[SevenNet-l3i5 (machine-learned potential)] MoCo5Pt6 (space group Immm, #71): unit cell volume = 331.6 Å³, number of formula units Z = 2, volume per atom = 13.82 Å³
[DFT-LDA] Mg5STe4 (space group I-4m2, #119): unit cell volume = 596.5 Å³, number of formula units Z = 2, volume per atom = 29.83 Å³
[HSE06+D3] LaYO2I2 (space group P2_1/m, #11): unit cell volume (12 atoms) = 282.8 Å³
[DFT (r2SCAN)] HfZr5Rh4Cu2 (space group I4mm, #107): unit cell volume = 418.6 Å³, number of formula units Z = 2